Calculated properties

We ran r2SCAN on Fe2Ni21B6 (Fm-3m) and found that its energy above hull (E_hull) is 8 meV per atom, its cohesive energy (E_coh) is 5.19 eV per atom, its N(E_F) is 0.71 per eV per atom, its bare electronic specific heat coefficient γ is 48.4 mJ/(mol K²) and its volumetric mass density is 8.43 g/cm³.
When SrBiSb (Cmcm) is calculated with r2SCAN+rVV10, the energy above hull (E_hull) is 8 meV per atom, the cohesive energy (E_coh) is 3.20 eV per atom, the N(E_F) is 0.24 per eV per atom, the bare electronic specific heat coefficient γ is 1.74 mJ/(mol K²), the volumetric mass density is 7.19 g/cm³ and the formation energy with SOC is -0.777 eV per atom.
We ran r2SCAN on Ti4Mn2Ga5 (P2/m) and found that its energy above hull (E_hull) is 120 meV per atom, its cohesive energy (E_coh) is 3.91 eV per atom, its N(E_F) is 0.53 per eV per atom, its bare electronic specific heat coefficient γ is 13.6 mJ/(mol K²) and its volumetric mass density is 6.30 g/cm³.
We ran r2SCAN on CaY2Se3 (Immm) and found that its energy above hull (E_hull) is 18 meV per atom, its cohesive energy (E_coh) is 5.08 eV per atom, its N(E_F) is 0.38 per eV per atom, its bare electronic specific heat coefficient γ is 5.40 mJ/(mol K²) and its volumetric mass density is 5.16 g/cm³.
We ran r2SCAN on Ti4RhAg (P4/mmm) and found that its energy above hull (E_hull) is 13 meV per atom, its cohesive energy (E_coh) is 4.85 eV per atom, its N(E_F) is 0.54 per eV per atom, its bare electronic specific heat coefficient γ is 7.62 mJ/(mol K²) and its volumetric mass density is 6.86 g/cm³.
When Fe2Co2Ni5 (C2/m) is calculated with r2SCAN, the energy above hull (E_hull) is 67 meV per atom, the cohesive energy (E_coh) is 4.72 eV per atom, the N(E_F) is 0.76 per eV per atom, the bare electronic specific heat coefficient γ is 16.20 mJ/(mol K²) and the volumetric mass density is 8.86 g/cm³.
When VWRh6 (P-6m2) is calculated with r2SCAN, the energy above hull (E_hull) is 0.0 meV per atom, the cohesive energy (E_coh) is 6.02 eV per atom, the N(E_F) is 0.59 per eV per atom, the bare electronic specific heat coefficient γ is 11.20 mJ/(mol K²), the volumetric mass density is 12.87 g/cm³ and the formation energy with SOC is -0.352 eV per atom.
We ran r2SCAN on CaCuSi (P-6m2) and found that its energy above hull (E_hull) is 14 meV per atom, its cohesive energy (E_coh) is 3.97 eV per atom, its N(E_F) is 0.46 per eV per atom, its bare electronic specific heat coefficient γ is 3.27 mJ/(mol K²) and its volumetric mass density is 3.64 g/cm³.